First-principles data

| Formula | Symmetry | System | Method | Remark | Result | experiment |
|---|---|---|---|---|---|---|
| ZrAsS | Immm | - | r2SCAN+rVV10 | - | density 5.73 g cm⁻³; energy relative to the most stable decomposition products -54 meV atom⁻¹; cohesive energy (E_coh) 5.49 eV per atom; N(E_F) 0.19 per eV per atom | - |
| monoclinic RbNpP2O8 | No. 12 | - | r2SCAN+U | - | depth of the opposite-spin VBM below the overall VBM 0.05 eV; width of the fully spin-polarized energy window above the CBM 0.77 eV | - |
| LaY5Al4 | P4/mmm | neutral Al vacancy (site 1 of 2), 40-atom cell | DFT-HSE06 | - | electronic DOS in a window of about ±0.4 eV centered on the Fermi energy 0.554 states/eV per atom | - |
| monoclinic CeLaCs2S4 | No. 10 | - | r2SCAN+rVV10 | - | m_e* at 5° from a 0.69 m0; electron effective mass perpendicular to that direction 0.68 m0 | - |
| hexagonal VNbAg2S4 | No. 187 | - | DFT-r2SCAN | - | ⟨V_Bader⟩(Ag) 22.0 Å³; ⟨V_Bader⟩(Nb) 13.0 Å³; ⟨V_Bader⟩(V) 9.5 Å³; ⟨V_Bader⟩(S) 20.3 Å³ | - |
| CaAuZn | Pnma | - | DFT-r2SCAN | - | C_abs/V of a small sphere in water (400–700 nm) 21 μm²/μm³; C_abs/V of a small sphere in water (700–1350 nm) 6.6 μm²/μm³ | - |
| trigonal MnPbSrCl6 | No. 163 | - | r2SCAN+U+rVV10 | - | Mn-site μ_spin magnitude (incl. SOC) 4.49 Bohr magnetons | - |
| layered CoLiO2 | - | - | r2SCAN+D3 | - | cell parameter a 2.799 Å; unit-cell parameter c 13.841 Å | a = 2.816, c = 14.056 Å (alpha-NaFeO2 type) |
| orthorhombic Hf3O3N2 | No. 36 | - | DFT-r2SCAN | - | Hf 5d electron count per atom (filled states) 1.8; Hf 5d-band center vs. VBM (occupied states) -3.45 eV; O 2p electron count per atom (filled states) 4.9; O 2p-band center vs. VBM (occupied states) -3.96 eV; N 2p electron count per atom (filled states) 4.2; N 2p-band center vs. VBM (occupied states) -1.49 eV | - |
| Fe2CuGa | I4/mmm | - | DFT-r2SCAN | metallic, and in good metals electrons carry most of the heat | Pugh's ductility index (B/G) 2.99; longitudinal sound velocity v_L 5.20 km s⁻¹; v_t 2.50 km s⁻¹; average sound velocity 2.81 km s⁻¹; Debye temperature T_D 364 K; minimum phonon thermal conductivity 1.1 W/(m·K) | - |
| trigonal Cu5Ni(10-10) slab | No. 164 | 8.7 Å thick film | DFT (LDA) | - | work function Φ 4.73 eV | - |
| Sc4NiRu | P4/mmm | - | DFT-r2SCAN | - | bulk modulus K 81 GPa | - |
| cubic AuAgMgLa | No. 216 | - | DFT-r2SCAN | - | optical reflectivity R at 450 nm 44 %; optical reflectivity R at 550 nm 51 %; optical reflectivity R at 633 nm 67 %; optical reflectivity R at 650 nm 68 % | - |
| monoclinic PtRh2Co8 | No. 12 | - | DFT-r2SCAN | - | V_zz at the Rh nucleus 1.76 ×10²¹ V/m²; EFG asymmetry parameter η at the Rh site 0.83 | - |
| orthorhombic NiDy2BaO5 | No. 71 | - | r2SCAN+U and HSE06 | - | ω_LO,max 807 cm⁻¹ | - |
| TiAl/ZnTe(110) contact | - | - | r2SCAN with HSE06 band edges | this method failed a lab check: a barrier's change between two contacts on one III–V crystal; this method failed a lab check: a barrier's change between two nitrides or other such compounds on Si or Ge | n-type barrier height 1.10 eV; p-type barrier height 0.86 eV | - |
| cubic SnCu7 | No. 225 | - | DFT-HSE06 | - | electronic DOS in a window of about ±0.2 eV centered on the Fermi energy 0.249 states/eV per atom; G_VRH 45.42 GPa; aggregate Young's modulus Y (VRH) 120.8 GPa; elastic stiffness c11 144.9 GPa; elastic stiffness c12 104.8 GPa; elastic stiffness c44 77.75 GPa | - |
| tetragonal LiNaO | No. 129 | - | DFT-r2SCAN | - | ΔE_f -1.66 eV per atom | - |
| CmI3 | R-3 | - | r2SCAN+rVV10 | - | shortest Cm–I bond length 3.08 Å | - |
| orthorhombic Y3Si5ON9 | No. 57 | - | DFT-r2SCAN | - | electron polaron coupling constant α 2.18; polaron binding energy for electrons 155 meV; electron effective mass including polaronic renormalisation 1.6 m0; Fröhlich polaron coupling constant for holes 2.14; stabilisation energy of the hole polaron 151 meV; hole-polaron mass m_pol 1.5 m0 | - |
| Rb2Hg3Se4 | Ibam | - | r2SCAN+rVV10 | - | ω_max 246 cm⁻¹; frequency of the uppermost LO branch as q → 0 246 cm⁻¹; mean phonon frequency 90 cm⁻¹; Debye temperature from the mean lattice vibrational frequency 173 K; widest gap in the phonon density of states 37 cm⁻¹; phonon zero-point energy E_ZP 16.8 meV atom⁻¹ | - |
| Rb3BP2 | C2/c | - | r2SCAN+rVV10 | - | root-mean-square displacement of Rb along one axis at 298 K 0.169 Å; root-mean-square displacement of B along one axis at 298 K 0.133 Å; root-mean-square displacement of P along one axis at 298 K 0.158 Å | - |
| trigonal ZnLi2Rb3F9 | No. 164 | - | DFT-HSE06 | - | maximum absolute local magnetic moment on Zn (atomic-sphere integration) 0.37 Bohr magnetons; maximum absolute local magnetic moment on F (atomic-sphere integration) 0.24 Bohr magnetons | - |
| PtGeSeS2 | C2/m | - | r2SCAN and r2SCAN+rVV10 | - | electronic contribution to the dielectric constant 7.35; ionic dielectric constant 0.99; real part of the refractive index 2.71; optical birefringence 0.567; normal-incidence reflectivity from ε_∞ 0.212; electronic contribution to the polarizability 18.3 Å³ per formula unit | - |
| tetragonal Al5Co2Hf | No. 139 | - | DFT-r2SCAN | - | Co atomic magnetic moment μ(Co) 0.26 Bohr magnetons | - |
| tetragonal Pt2ZrCa | No. 123 | - | r2SCAN+rVV10 | doubtful: it includes the strain energy of another functional's geometry | ΔE_f -1.05 eV per atom | - |
| hexagonal VN(10-13) slab | No. 194 | - | DFT-r2SCAN | - | specific surface energy 2.87 J/m² | - |
| monoclinic TiGa10Sr3O20 | No. 12 | - | r2SCAN shifted to the HSE06 gap | - | photon energy at which the direct absorption coefficient reaches 1 μm⁻¹ 4.71 eV; calculated absorption onset energy minus bandgap 0.12 eV; photon energy at which the direct absorption coefficient reaches 10 μm⁻¹ 5.04 eV; linear absorption coefficient (direct transitions, 589 nm) 0.00 per μm; ideal solar cell efficiency for a 0.5 μm thick absorber with direct absorption only 0.0 % | - |
| tetragonal In3Mn2 | No. 83 | - | DFT-r2SCAN | not the ground state | cell parameter a 6.915 Å; unit-cell parameter c 4.243 Å; density 7.437 g cm⁻³; mean NN distance 2.992 Å; avg. distance from Mn to its 12 NNs 3.054 Å | - |
| NiPtSi2 | P4mm | - | DFT-r2SCAN | - | shear elastic modulus 79.2 GPa; Young's modulus (Y) 208 GPa; Poisson ratio 0.31; density 9.86 g cm⁻³; bulk modulus B 180 GPa; universal anisotropy 1.9 | - |
| HfTiFeIr | F-43m | - | DFT-r2SCAN | - | magnetisation μ_0M 0.19 T; spin polarisation at the Fermi level 56 % | - |
| La3Sc2Ag3 | Immm | - | DFT-r2SCAN | - | La 5d contribution to N(E_F) in states per eV per La atom 1.11; La 4f contribution to N(E_F) in states per eV per La atom 0.12; Sc 3d contribution to N(E_F) in states per eV per Sc atom 1.03; Ag 4d contribution to N(E_F) in states per eV per Ag atom 0.070 | - |